DFT results

r²SCAN gives tetragonal Hf4AlP (I422) a lightness (L*) of 75, a color coordinate a* of -1, a colour coordinate b* of 2 and a CIELAB chroma C* of 3.
r²SCAN gives AgAu2Zn6 (C2/m) a DOS at the Fermi level (SOC included) of 0.28 per eV per atom.
r²SCAN gives VFe6Al5 (P2/m) a bulk modulus K of 115 GPa.
r²SCAN gives the (112) surface of NbPtGe (Pnma) an E_vac − EF of 4.78 eV.
r²SCAN gives hexagonal CaMnGe3 (P63/mmc) a Ca 3d contribution to N(EF) in states per eV per Ca atom of 0.098, a Mn 3d contribution to N(EF) in states per eV per Mn atom of 0.38, a Ge 4s contribution to N(EF) in states per eV per Ge atom of 0.039 and a Ge 4p contribution to N(EF) in states per eV per Ge atom of 0.17.
r²SCAN predicts that monoclinic ordered MgSiAs0.5P1.5 (C2) has a dominant Raman mode frequency of 202 cm^-1, an integrated intensity of the strongest Raman line as a percentage of the total of 20, a scattering efficiency of the strongest Raman-active phonon of 280 ×10⁻⁹ per cm per sr, a Raman efficiency (total) of 1400 ×10⁻⁹ per cm per sr and an orientationally averaged clamped-ion permittivity of 7.97.
r2SCAN+rVV10 gives NbIrS4 (Pmn21) an electron band mass of 1.20 m0.
r2SCAN+U predicts that monoclinic MnNbO4 (Pm) has a magnetic moment of 0.00 μB/atom.
HSE06 + spin-orbit coupling gives hole carriers in rhombohedral LaAlH6 (R-3m) a S at carrier concentration 1e+18 cm⁻³ and T = 600 K of 686 uV/K, a S at carrier concentration 1e+19 cm⁻³ and T = 600 K of 488 uV/K, a S at carrier concentration 1e+20 cm⁻³ and T = 600 K of 293 uV/K and a S at carrier concentration 1e+21 cm⁻³ and T = 600 K of 124 uV/K.
r²SCAN predicts that monoclinic Ba2BiCu2S5 (C2/m) has a width of the hyperbolic frequency range of 0.49 eV and a mean imaginary part of the interband dielectric function from 800 to 2500 nm of 3.6.
HSE06 predicts that orthorhombic Cm2O2(CO3) (Cmcm) has a theoretical band gap of 5.15 eV.
RPA@r2SCAN gives hexagonal Mn5Pt (P-62m) a ΔEf of -0.10 eV atom⁻¹.
HSE06 gives a H interstitial (H_i) in rhombohedral CdInPSe (R3m) a transition level ε(0/+1) measured from the VBM of 1.35 eV and a transition level ε(0/+1) measured down from the CBM of 0.01 eV.
r²SCAN gives WCr2Al (Imm2) a worst-axis resistivity scaling figure of merit ρ0 × λ of 709 ×10⁻¹⁶ Ω m².
r²SCAN predicts that triclinic Hg2CdO2(SeO4) (P-1) has a vibrational frequency with the highest IR intensity of 631 cm^-1, an IR intensity of the most intense mode of 820 km/mol, a total integrated IR intensity of 4347 km/mol and a highest polar LO phonon frequency of 901 cm^-1.
r2SCAN+rVV10 predicts that monoclinic Ga2Se5 (C2/m) has a convex hull distance ΔE_hull of 33 meV/atom, a cohesive energy Ec of 3.26 eV atom⁻¹ and a mass per unit volume of 5.10 g cm⁻³.
r2SCAN shifted to the HSE06 gap gives monoclinic ScPaVO6 (C2) a refractive index n (λ → ∞) of 2.19, an ε∞ of 4.79, a RI at 589 nm of 2.27, a double refraction at long wavelengths of 0.080, a Δn(589 nm) of 0.096 and an Abbe number (νd) of 15.
LAK predicts that tetragonal ordered Pt2AgIn0.5Ga0.5 (P4/mmm) has a DOS within ~0.4 eV of EF of 0.265 states/eV per atom.
optB88-vdW predicts that Lu5In3 (P63/mcm) has a ΔEf of -0.33 eV atom⁻¹.
r²SCAN predicts that tetragonal NiCu3 (P4/mmm) (remark: metallic, and in good metals electrons carry most of the heat) has a κel at 300 K from the Wiedemann–Franz relation of 240 W m-1 K-1, a Pugh's ratio B/G of 2.90, a longitudinal wave velocity of 5.32 km/s, a transverse sound velocity of 2.58 km/s, an average elastic wave velocity vm of 2.90 km/s, a T_Debye of 387 K and a κph,min of 1.2 W m-1 K-1.
r²SCAN gives ScMg2Zr2 (I4/mmm) an elastic tensor component C11 of 104 GPa, an elastic tensor component C12 of 39.0 GPa, an elastic tensor component C13 of 49.8 GPa, an elastic tensor component C33 of 86.8 GPa, an elastic tensor component C44 of 55.1 GPa and an elastic tensor component C66 of 24.2 GPa.
r2SCAN+U+rVV10 predicts that CsFeSbCl6 (C2) has an effective mass of holes at 2° to the bc-plane normal of 1.8 m0, a mh* (2° from c) of 9.2 m0 and a hole effective mass along b of 14 m0.
r²SCAN predicts that wurtzite magnesium monoxide (P63mc) (at 300 K) has a grain-interior phonon thermal conductivity parallel to a at 100 nm grain size of 53 W m-1 K-1, an intragranular κ_lat along the b axis (grain size 100 nm) of 53 W m-1 K-1 and an intragranular κ_lat along the c axis (grain size 100 nm) of 76 W m-1 K-1.
r2SCAN+rVV10 predicts that tetragonal CaHfBi (P4/nmm) (remark: metallic, and in good metals electrons carry most of the heat) has a Pugh's ratio B/G of 1.68, a longitudinal wave velocity of 3.59 km/s, a transverse sound velocity of 2.07 km/s, an average elastic wave velocity vm of 2.29 km/s, a T_Debye of 228 K and a κph,min of 0.48 W m-1 K-1.